First-principles data

We ran PET-OMat-S (machine-learned potential) on AuAgGa2 [Cmcm] and found that its lowest optical phonon frequency at Γ (imaginary shown as negative) is 26.70 cm-1.
We ran DFT (PBEsol) on Cd₃SSeTe [Imm2, orthorhombic] and found that its lowest optical phonon frequency at Γ (imaginary shown as negative) is 32.24 cm-1.
We ran DFT (PBEsol) on LiSb3O4Cl2 [Amm2] (+2% biaxial strain in the (100) plane) and found that its lowest optical phonon frequency at Γ (imaginary shown as negative) is 73.33 cm-1.
When BeCu2SnSeS3 [P1] (at 5 GPa) is calculated with DFT (PBEsol), the lowest optical phonon frequency at Γ (imaginary shown as negative) is 65.88 cm-1.
We ran r2SCAN meta-GGA on CaNiSi [P4/nmm, tetragonal] and found that its lowest optical phonon frequency at Γ (imaginary shown as negative) is 107.8 cm-1.
When CoLaSb₂ [P4/nmm, tetragonal] is calculated with DFT (PBEsol), the lowest optical phonon frequency at Γ (imaginary shown as negative) is 62.98 cm-1.
When Ge₂TaTi₃ [P-3m1, trigonal] is calculated with DFT (PBEsol), the lowest optical phonon frequency at Γ (imaginary shown as negative) is 124.2 cm-1, the phonon-induced electrical resistivity parallel to the basal plane at 300 K is 69.35 μΩ-cm, the ρ_c (phonon-limited, 300 K) is 28.27 μΩ-cm, the λ_ep is 0.395 and the electron mean free path (EMFP) at 300 K is 3.856 nm.
We ran PET-OMat-S (machine-learned potential) on Al₂Co₃V [P4/mmm, tetragonal] ([001] axis strained uniaxially by +2.4%) and found that its lowest optical phonon frequency at Γ (imaginary shown as negative) is 144.5 cm-1.
When BaIn₄S₄Se₄Sr [C222, orthorhombic] (under 4 GPa) is calculated with PET-OMAD-S (machine-learned potential), the lowest optical phonon frequency at Γ (imaginary shown as negative) is 30.32 cm-1.
When Cd₃Hg₂Te₇Zn₂ [R3m, rhombohedral] is calculated with PET-OMat-S (machine-learned potential), the lowest optical phonon frequency at Γ (imaginary shown as negative) is 15.66 cm-1, the average κ_L at 300 K is 1.500 W m-1 K-1, the lattice thermal conductivity perpendicular to the c axis at 300 K is 1.548 W m-1 K-1, the c-axis lattice thermal conductivity at 300 K is 1.404 W m-1 K-1 and the average lattice thermal conductivity of the isotopically pure crystal at 300 K is 1.511 W m-1 K-1.
When NbSSb [Immm, orthorhombic] is calculated with r2SCAN meta-GGA, the lowest optical phonon frequency at Γ (imaginary shown as negative) is -104.5 cm-1.
We ran PET-MAD-S 1.6 (machine-learned potential) on AsNa₂S₂ScSe₂ [P2/m, monoclinic] and found that its lowest optical phonon frequency at Γ (imaginary shown as negative) is -122.1 cm-1.
We ran DFT (PBEsol) on TaTiSiC3 [P3m1] and found that its lowest optical phonon frequency at Γ (imaginary shown as negative) is 92.10 cm-1.
When B20 GeRu ((111)-plane biaxial strain: +1.5%) is calculated with r2SCAN meta-GGA, the lowest optical phonon frequency at Γ (imaginary shown as negative) is 118.1 cm-1, the average κ_L at 300 K is 8.005 W m-1 K-1, the lattice thermal conductivity perpendicular to the c axis at 300 K is 7.933 W m-1 K-1, the c-axis lattice thermal conductivity at 300 K is 8.149 W m-1 K-1 and the average lattice thermal conductivity of the isotopically pure crystal at 300 K is 8.273 W m-1 K-1.
We ran PET-OMat-S (machine-learned potential) on Ti4CoPd [Cmmm] and found that its lowest optical phonon frequency at Γ (imaginary shown as negative) is 113.0 cm-1.
When Sc3N2 [P-3m1] (+1% biaxial strain in the (0001) plane) is calculated with PET-OMat-S (machine-learned potential), the lowest optical phonon frequency at Γ (imaginary shown as negative) is 140.8 cm-1.
We ran HSE06 hybrid DFT on Ge₂LaPdZn [I-4m2, tetragonal] ((110)-plane biaxial strain: -2%) and found that its lowest optical phonon frequency at Γ (imaginary shown as negative) is 40.96 cm-1.
We ran SevenNet-l3i5 (machine-learned potential) on CrIr₃ [Pm-3m, cubic] and found that its lowest optical phonon frequency at Γ (imaginary shown as negative) is 108.7 cm-1.
When Ag3Cd2BiO6 [C2/m] is calculated with MACE-MPA-0 (machine-learned potential), the lowest optical phonon frequency at Γ (imaginary shown as negative) is 33.18 cm-1.
When Fe₂O₇P₂ [C2/m, monoclinic] is calculated with DFT (PBEsol), the lowest optical phonon frequency at Γ (imaginary shown as negative) is 54.44 cm-1.
When CoGeMg [P4/nmm, tetragonal] is calculated with optPBE-vdW, the lowest optical phonon frequency at Γ (imaginary shown as negative) is 136.6 cm-1.
We ran PET-MAD-S 1.6 (machine-learned potential) on Y₂Zn [P4/mmm, tetragonal] and found that its lowest optical phonon frequency at Γ (imaginary shown as negative) is 67.16 cm-1.
When Ca₂GeSe₄ [Cmmm, orthorhombic] is calculated with DFT (PBEsol), the lowest optical phonon frequency at Γ (imaginary shown as negative) is 46.02 cm-1, the spectral reflectance at 589 nm is 20.93 %, the refractive index n (λ = 589 nm) is 2.606, the extinction coefficient at 589 nm is 0.425, the refractive index n (λ = 193 nm) is 1.643 and the extinction coefficient at 193 nm is 2.324.
We ran MACE-MPA-0 (machine-learned potential) on Sr2Ni2SiGe5 [Amm2] and found that its lowest optical phonon frequency at Γ (imaginary shown as negative) is 88.00 cm-1.
We ran r2SCAN meta-GGA on Pb3S2Se [C2/c] (-2.4% biaxial strain in the (001) plane, other dimensions held) and found that its lowest optical phonon frequency at Γ (imaginary shown as negative) is 44.30 cm-1.
We ran r2SCAN+rVV10 on CdZn2As2 [R-3m] and found that its lowest optical phonon frequency at Γ (imaginary shown as negative) is -34.08 cm-1.
We ran r2SCAN meta-GGA on Ca₂CoLa₄Ni₃ [Cm, monoclinic] ((001)-plane biaxial strain: +1%) and found that its lowest optical phonon frequency at Γ (imaginary shown as negative) is 43.72 cm-1.
When AgBiNa₂ [Cmcm, orthorhombic] is calculated with SevenNet-0 (machine-learned potential), the lowest optical phonon frequency at Γ (imaginary shown as negative) is 39.89 cm-1.
When Mn3Pb [Fm-3m] (on the lattice of Mn3Ge) is calculated with HSE06 hybrid DFT (remark: doubtful), the lowest optical phonon frequency at Γ (imaginary shown as negative) is 145.5 cm-1.
We ran r2SCAN+D3(BJ) on ClIS [P1, triclinic] (in the unit cell of SeICl) and found that its lowest optical phonon frequency at Γ (imaginary shown as negative) is 31.06 cm-1.
We ran MACE-MPA-0 (machine-learned potential) on As₂Ba₂CuNi [P-6m2, hexagonal] and found that its lowest optical phonon frequency at Γ (imaginary shown as negative) is 69.95 cm-1.
We ran DFT (PBEsol) on Sn7C [Pmm2] (-0.75% uniaxial strain along [001]) and found that its lowest optical phonon frequency at Γ (imaginary shown as negative) is 31.29 cm-1.